Simulation summary

According to r2SCAN+U, La2Mo2O7 in Pnnm, #58 has a net magnetic moment of 0.0 μB per atom.